Simulation summary

Calculations on CdI2 (cadmium(II) iodide) in R-3m with vdW-DF3-opt2 yield a unit-cell volume (hexagonal axes) of 322.6 Å³ and a number of formula units Z of 3.
With r2SCAN meta-GGA, we obtain for Pb2STe in R-3m a unit cell volume (hexagonal axes, 12 atoms) of 366.3 Å³.